formula, symmetry, method, result
W₂SiGe₃, "Amm2, no. 38", HSE, volume of the conventional unit cell 174.5 Å³; number of formula units Z 2
copper dialuminide (CuAl₂), "Cmmm, no. 65", PET-OMAD-S (machine-learned potential), volume of the conventional unit cell 169.4 Å³; number of atoms in the cell 12
CrAgAl2, Pm, r²SCAN, volume of the conventional unit cell (8 atoms) 125.5 Å³; volume per atom 15.69 Å³
SrY8Si9, Cmcm, LDA, volume of the conventional unit cell (72 atoms) 1518 Å³
Fe₇Mn, "Cmmm, no. 65", PET-OMat-S (machine-learned potential), volume of the conventional unit cell 181.1 Å³; number of formula units Z 2; volume per atom 11.32 Å³
ScB₃N₄, "Imm2, no. 44", PBE+D3(BJ), volume of the conventional unit cell 165.9 Å³; number of formula units Z 2
AsPI₆, "R3, no. 146", r²SCAN+D3(BJ), "volume of the conventional unit cell (hexagonal axes, 24 atoms) 948.1 Å³"
GdSi₆₂P, "R3m, no. 160", r²SCAN, "volume of the conventional unit cell (hexagonal axes, 192 atoms) 3926 Å³"
Hf₄Cu₁₁Ni, "Cm, no. 8", r²SCAN, volume of the conventional unit cell (32 atoms) 441.3 Å³
Ga₃AlAs₄, "P4̄m2, no. 115", LDA, volume of the conventional unit cell 178.7 Å³; number of formula units Z 1; volume per atom 22.34 Å³
GeSi2O6, C222, GGA-PBE, volume of the conventional unit cell 272.0 Å³; number of atoms in the cell 18
Mg₂CdZnO₄, "P4mm, no. 99", MACE-MPA-0 (machine-learned potential), volume of the conventional unit cell 88.83 Å³; number of formula units Z 1
VMo₂Si₆, "Fmmm, no. 69", GGA-PBE, volume of the conventional unit cell (36 atoms) 481.2 Å³
WTa₅Cr₂N₈, "C2/m, no. 12", GGA-PBEsol, volume of the conventional unit cell (Z = 2) 317.3 Å³
LaAu₂ZnPb, "P4/nmm, no. 129", GGA-PBEsol, volume of the conventional unit cell 230.4 Å³; number of atoms in the cell 10
Ba₂Sn₂S₅O, "I4/mmm, no. 139", r²SCAN, volume of the conventional unit cell 471.3 Å³; number of formula units Z 2
ScAg₂Zn₂, "Cm, no. 8", r²SCAN, volume of the conventional unit cell 166.9 Å³; number of formula units Z 2
Ti2TaMo6, C2/m, GGA-PBEsol, volume of the conventional unit cell 280.7 Å³; number of atoms in the cell 18
ordered Cd₀.₆Zn₀.₂Hg₀.₂Se₀.₆Te₀.₄, "Cm, no. 8", r²SCAN, volume of the conventional unit cell (20 atoms) 598.7 Å³
lithium calcium hexafluoroaluminate (LiCaAlF₆), "P312, no. 149", GGA-PBE, volume of the conventional unit cell 108.9 Å³; number of atoms in the cell 9
RhAgAuZn₃, "I4/mmm, no. 139", r²SCAN+SOC, volume of the conventional unit cell (Z = 4) 354.0 Å³; volume per atom 14.75 Å³
CeCo3B2, P6/mmm, AM05, volume of the conventional unit cell (6 atoms) 63.72 Å³; volume per atom 10.62 Å³
FeCoPtNi, "Pmmm, no. 47", EAM (force field), volume of the conventional unit cell (4 atoms) 46.91 Å³
BaCuZnSn, R3m, PBEsol+D3(BJ), volume of the conventional unit cell (hexagonal axes) 285.9 Å³; number of atoms in the cell 12; volume per atom 23.83 Å³